Simulation summary

We ran WC on cubic ZrO2 (Fm-3m) and found that its unit cell volume is 131.1 Å³ and its number of atoms in the cell is 12.